Simulation summary

[r2SCAN+rVV10] La2AlInO6 (P21/c, no. 14): cell volume = 247.8 Å³, number of formula units Z = 2
[r²SCAN] CaMgLa4Se3S3 (P2/m, no. 10): cell volume = 305.8 Å³, number of formula units Z = 1, volume per atom = 25.48 Å³
[Stillinger-Weber (force field)] Cd3SSe2 (Imm2, no. 44): cell volume = 320.4 Å³, number of formula units Z = 2
[r²SCAN] Zn5Al (Amm2, no. 38): cell volume (12 atoms) = 179.3 Å³
[PBEsol] In2Ga3P5 (R3m, no. 160): cell volume (hexagonal axes) = 664.9 Å³, number of formula units Z = 3, volume per atom = 22.16 Å³
[PBEsol] WNi4Al3 (I4/mmm, no. 139): cell volume (Z = 2) = 196.2 Å³, volume per atom = 12.26 Å³
[PBEsol] tetragonal Heusler FeRh2Sb: cell volume (8 atoms) = 116.0 Å³
[LDA] Pb3SiO6 (R-3, no. 148): cell volume (hexagonal axes, Z = 3) = 362.8 Å³, volume per atom = 12.09 Å³
[r²SCAN] NaCa4B3N6 (Im-3m, no. 229): cell volume = 375.5 Å³, number of formula units Z = 2, volume per atom = 13.41 Å³
[HSE06] Cd2Zn4SSe5 (Cm, no. 8): cell volume (Z = 2) = 586.6 Å³
[optB86b-vdW] ZrHf2S2Se4 (P3m1, no. 156): cell volume = 216.1 Å³, number of atoms in the cell = 9, volume per atom = 24.01 Å³
[MACE-MPA-0 (machine-learned potential)] NdOF (P4/nmm): cell volume (6 atoms) = 80.67 Å³
[SevenNet-l3i5 (machine-learned potential)] GdFe2Si2 (I4/mmm, no. 139): cell volume = 151.6 Å³, number of atoms in the cell = 10
[PBEsol] CsNa2CuTe2 (P4mm): cell volume = 213.9 Å³, number of formula units Z = 1
[PET-OMAD-S (machine-learned potential)] CaCl2-type CaBr2 (Pnnm): cell volume (Z = 2) = 191.6 Å³
[r²SCAN] Li3MgZn4 (I-42d, no. 122): cell volume (Z = 4) = 471.4 Å³, volume per atom = 14.73 Å³
[PBE] CsAuSe (Cmcm, no. 63): cell volume (12 atoms) = 473.3 Å³
[r²SCAN] SrBe2N2 (I4/mcm, no. 140): cell volume = 237.0 Å³, number of atoms in the cell = 20
[HSE06] As3AlN3Sb (Cm, no. 8): cell volume (16 atoms) = 263.2 Å³, volume per atom = 16.45 Å³
[HSE06] RbNa2TeF (P4/mmm): cell volume (Z = 1) = 131.0 Å³
[MACE-MPA-0 (machine-learned potential)] TaZrNb2W2 (Pmma, no. 51): cell volume = 225.1 Å³, number of formula units Z = 2
[r²SCAN] Gd7Rh17 (P-43m, no. 215): cell volume = 419.0 Å³, number of formula units Z = 1, volume per atom = 17.46 Å³
[WC] RuNiGeSi (P21, no. 4): cell volume (Z = 2) = 102.3 Å³, volume per atom = 12.79 Å³
[r²SCAN] SrMnGe (P4/mmm, no. 123): cell volume = 299.9 Å³, number of formula units Z = 4